DFT results

SrZn₂As₂(0001) covered by HfO₂(010) (Pbca) / r2SCAN+rVV10 / ideal work of separation (W_sep) 0.97 J/m^2 / minimum interfacial distance 1.97 Å / interface dipole barrier 0.09 eV
Ca₂GeO₄(010) covered by SrN₂O₆(100) / r2SCAN+rVV10 / ideal work of separation (W_sep) 1.09 J/m^2 / minimum interfacial distance 2.32 Å / interface dipole barrier 1.29 eV